HgCdTeS (R3m)
functional: r2SCAN+rVV10
ratio of bulk to shear moduli (K/G): 3.76
longitudinal wave speed cL: 3.20 km s⁻¹
transverse elastic wave velocity vt: 1.42 km s⁻¹
mean sound speed: 1.60 km s⁻¹
characteristic Debye temperature Θ: 154 K
minimum phonon thermal conductivity: 0.35 W/m-K

PtYCaSi3 (Imm2, orthorhombic)
functional: DFT-r2SCAN
remark: metallic, and in good metals electrons carry most of the heat
ratio of bulk to shear moduli (K/G): 2.21
longitudinal wave speed cL: 5.26 km s⁻¹
transverse elastic wave velocity vt: 2.79 km s⁻¹
mean sound speed: 3.12 km s⁻¹
characteristic Debye temperature Θ: 344 K
minimum phonon thermal conductivity: 0.83 W/m-K